We ran r²SCAN on Pd4 Sn1 Ti1 Zn2 in P4/mmm and found that its interband ε2 (3 eV) is 13 and its interband ε2 (5 eV) is 8.5.

We ran r²SCAN on Gd3 O3 Sb1 in C2/m and found that its largest spin moment within a sphere is 6.86 μB.

When NaCuHgSnSe4 in I-4 (-2.4% biaxial strain in the (110) plane) is calculated with HSE, the computed smallest direct gap is 0.976 eV, the energy relative to the unstrained cell is 7.872 meV/atom and the mean in-plane stress, positive in tension is -1.837 GPa.

When a native oxygen interstitial (O$_{\mathrm{i}}$) in As2 O6 Pb1 in P-31m (Δμ at the growth limit of lowest defect ΔH$_f$) is calculated with r2SCAN with HSE06 band edges, the formation energy with Fermi level at valence band top (charge +3) is 3.18 eV, the formation energy with Fermi level at valence band top (charge +2) is 2.85 eV, the formation energy with Fermi level at valence band top (charge +1) is 2.34 eV, the formation energy with Fermi level at valence band top (charge 0) is 2.78 eV, the formation energy with Fermi level at valence band top (charge -1) is 5.00 eV and the formation energy with Fermi level at valence band top (charge -2) is 7.30 eV.